Computed values

At the r2SCAN level, Hf₂PtAl₂ in P4/mbm shows a Fermi-level DOS projected onto Hf 5d orbitals (per eV per Hf atom) of 0.50, a Fermi-level DOS projected onto Pt 5d orbitals (per eV per Pt atom) of 0.096 and a Fermi-level DOS projected onto Al 3p orbitals (per eV per Al atom) of 0.18. According to r2SCAN, KAgO₂ in Pmmm has an a-axis hole mass m_h,a of 1.3 m0, an effective mass of holes in the b direction of 1.9 m0 and an effective mass of holes in the c direction of 4.0 m0. At the PBEsol level, a neutral O monovacancy (site 2 of 4) in ordered Mg₀.₁₂₅Zn₀.₈₇₅O in C2 (32-atom cell, μ_i = μ_i(pure element)) shows an E_form of 3.76 eV. At the r²SCAN+rVV10 level, ordered LaOI₀.₂₅Cl₀.₇₅ in P4mm shows a m_e* of 0.96 m0. According to r²SCAN+rVV10, C2/m In₂Ge₂O₇ (010) covered by R-3c Ga₂O₃ (0001) has a work of separation per unit area of 1.97 J m-2, a closest atomic contact across the interface of 1.85 angstrom and an interfacial dipole of -0.21 eV. According to HSE06, Si₁₃As₉ in P2/m has a calculated minimum vertical gap between the valence and conduction bands of 1.61 eV. At the r²SCAN+rVV10 level, C₁₄H₆Ag₂N₂O₁₀U in P-1 shows a calculated lowest direct bandgap including spin-orbit interaction of 1.51 eV. According to r²SCAN with HSE06 band edges, Cl at the F position in LiBeN₂H₅F₄ in Pna2₁ (lattice site 4a (0.2 0.89 0.8), host decomposition products as atomic reservoirs) has an energy of defect formation with the Fermi level at the gap centre of 1.01 eV. According to r2SCAN, Cd₃Zn₃S₂Se₄ in P3m1 has a lowest zone-centre optic mode frequency (negative when imaginary) of 24.52 1/cm. According to r2SCAN, Ti₂Pd₂Sn in Cmcm has a density of states at the Fermi level of 0.50 per eV per atom. According to r2SCAN, ordered Hg₀.₂₅Zn₀.₇₅Se in P-43m has an electron-phonon coupling strength calculated with r2SCAN at a hole concentration of 0.1 per atom of 0.25, a logarithmic average phonon frequency ω_log at 0.1 holes per atom in r2SCAN of 8.7 meV, a r2SCAN superconducting transition temperature from anisotropic theory with 0.1 holes per atom of 0.0 K and a r2SCAN superconducting transition temperature at a doping of 0.1 holes per atom of 0.0 K. According to r²SCAN+rVV10, CsK₂O in P-1 has a cohesive energy per atom of 2.26 eV atom⁻¹ and a mass density of 2.18 g cm⁻³. According to r²SCAN with HSE06 band edges, Si on P's site in Au3SnP7 in P21/m (site 4f at 0.17 0.08 0.83, in the growth that favours it most) has a ΔE_f(q = 0) with the Fermi energy at the VBM of 0.49 eV and a ΔE_f(q = -1) with the Fermi energy at the VBM of 0.50 eV. At the BLYP+D3 level, Cl in Cmce (pressure: 8 GPa) shows a lowest zone-centre optic mode frequency (negative when imaginary) of 35.34 1/cm. At the r²SCAN+SOC level, ordered LaW₂Si₁.₅Ge₀.₅C in I4mm shows a mean density of states in a window of roughly ±0.4 eV centred on E_F of 0.389 states/eV per atom and a mixing energy relative to LaW₂Si₂C and LaW₂Ge₂C in the P4/mmm structure of -2.536 meV/atom. According to PBEsol+DMFT, PdAg₂F₅ in P-1 has a long-time d-shell moment in the paramagnet (maximum over sites) of 1.666 μ_B and a largest instantaneous d-shell moment m_inst of 1.756 μ_B. At the r2SCAN level, Rb3ScO3 in C2/m shows an EFG tensor eigenvalue V_zz for Sc of 5.88 ×10²¹ V/m², a η_Q(Sc) of 0.35, a magnitude of e²qQ/h at the Sc site of 31.3 MHz and a frequency of the uppermost Sc NQR line of 6.61 MHz. At the HSE06 level, GdNiAs in P6₃/mmc shows a calculated bandgap of 0.00 eV. At the r2SCAN level, Y₃MgC in Pm-3m shows a magnetization of 0.10 T and a spin polarization of the density of states at the Fermi level of -55 %. According to r2SCAN, RhAgZn2 in P4/mmm has an absorptive part ε_2 of the interband dielectric function averaged from 800 to 2500 nm of 30. At the r²SCAN+rVV10 level, amorphous Si₀.₅₂B₀.₂₅Zr₀.₂₃O₁.₈₇₅ (remark: a learned potential made the glass) shows a constant-volume specific heat (harmonic approximation, 500 K) of 0.828 J/g·K and a constant-volume specific heat (harmonic approximation, 600 K) of 0.881 J/g·K. At the r²SCAN+rVV10 level, In2P2SnO8 in P-3 shows a formation enthalpy of -2.01 eV atom⁻¹. According to r²SCAN+rVV10, Sr₆As₃F in Cmc2₁ has a density of states at the Fermi level of 0.36 per eV per atom. According to r2SCAN, NbSi₃/a-ZrO₂ (remark: a learned potential made the glass) has a vacuum work function of the electrode cleaved from the insulator of 4.67 eV and an unrelaxed work of adhesion of 1.64 J m-2. According to r2SCAN, Mn2Pd2Au5 in Cc has a magnetic moment per atom of 0.00 μB/atom. At the r²SCAN0 level, NaSrP₃O₉·3H₂O in P-1 shows a calculated minimum vertical gap between the valence and conduction bands of 8.50 eV, a mass density of 2.64 g cm⁻³ and an E_compound − E_competing phases of 37 meV/atom. According to HSE06, TaMnPd6 in P-6m2 (remark: doubtful: it includes the strain energy of another functional's geometry) has a formation enthalpy of -0.59 eV atom⁻¹. At the r2SCAN level, the (100) facet of Cs₃TbF₆ in Fm-3m (terminated by a half-occupied layer of Cs over F, from the bulk band edges) (remark: 4f levels left out) shows a surface ionization potential (IP) of 6.83 eV. According to r2SCAN, a neutral H interstitial in In6NAs5 in Cm (36-atom cell) has a max. displacement of host atoms of 0.621 angstrom. At the r2SCAN level, Y3Pd4Ga4 in Immm shows an incompressibility of 108 GPa. According to r2SCAN, the (112) surface of LaNiCuSi2 in P4/nmm (ending in Ni over Si) has a change in distance of the outermost Ni atoms from the slab midplane on relaxation of -0.46 angstrom. According to r²SCAN+rVV10, C₂₄H₂₄MnN₆O₄ in P-1 has an EFG tensor eigenvalue V_zz for Mn of 1.95 ×10²¹ V/m², a η_Q(Mn) of 0.30, a magnitude of e²qQ/h at the Mn site of 15.6 MHz and a frequency of the uppermost Mn NQR line of 4.59 MHz.